Computed values

HSE06 predicts that MnCd2S3 in P63mc (remark: not the ground state) has a frequency of the lowest Γ-point optical mode (negative values denote imaginary frequencies) of 27.84 1/cm.

r2SCAN predicts that Al3MnY3Si2 in P-62m (remark: metallic, and in good metals electrons carry most of the heat) has a B/G ratio of 1.28, a longitudinal sound velocity vL of 6.51 km/s, a shear wave velocity of 4.03 km/s, a Debye sound velocity vD of 4.44 km/s, a characteristic Debye temperature Θ of 492 K and a minimum lattice thermal conductivity of 1.1 W m-1 K-1.